[GGA-PBEsol] orthorhombic Al1 Bi2 In1 N4 Sc8 [Imm2, No. 44]: volume of the unit cell (32 atoms) = 536.9 Å³
[rev-vdW-DF2] 1T-PtS2 [P-3m1, No. 164]: cell volume (Z = 1) = 54.78 Å³, volume per atom = 18.26 Å³
[rev-vdW-DF2] rhombohedral Co1 Ni1 Si8 V2 [R3m, No. 160]: cell volume (hexagonal axes) = 506.3 Å³, number of atoms in the cell = 36
[r²SCAN] hexagonal La2O3 [P-3m1]: unit cell volume (5 atoms) = 81.90 Å³
[LAK] NaBH4 [P42/nmc]: conventional cell volume = 106.0 Å³, number of atoms in the cell = 12
[r2SCAN+SOC] TiTa2W2Mo4 [C2/m]: conventional cell volume = 290.8 Å³, number of atoms in the cell = 18
[HISS] orthorhombic Al1 Ga1 Sc1 [Pmma, No. 51]: unit cell volume = 106.5 Å³, number of formula units Z = 2
[GGA-PBEsol] tetragonal O7 Sr3 Zr2 [I4/mmm, No. 139]: cell volume V (24 atoms) = 353.8 Å³, volume per atom = 14.74 Å³
[r2SCAN+rVV10] NaTlBi [Pnma]: unit cell volume (12 atoms) = 354.1 Å³
[GGA-PBE] orthorhombic Au1 Li3 S2 [Ibam, No. 72]: unit cell volume = 415.9 Å³, number of formula units Z = 4
[r²SCAN] orthorhombic Ge4 Nb4 Ta2 Ti1 Zr1 [Pmm2, No. 25]: volume of the conventional unit cell = 208.4 Å³, number of atoms in the cell = 12
[GGA-PBE] Cs2AuBiBr6 [P4/mmm]: cell volume = 389.0 Å³, number of atoms in the cell = 10
[PBEsol+U] orthorhombic Ge1 O4 Si1 [Cmmm, No. 65]: unit-cell volume = 105.1 Å³, number of formula units Z = 2, volume per atom = 8.758 Å³
[PET-OMat-S (machine-learned potential)] Nb2V3Ni [R-3m]: volume of the conventional unit cell (hexagonal axes, Z = 3) = 265.2 Å³
[MACE-MPA-0 (machine-learned potential)] cubic Hf1 O8 Zn6 [Fm-3m, No. 225]: volume of the unit cell (Z = 4) = 670.1 Å³
[r²SCAN] hexagonal C9 Mo6 Re2 W1 [P-6m2, No. 187]: cell volume V (18 atoms) = 184.9 Å³, volume per atom = 10.27 Å³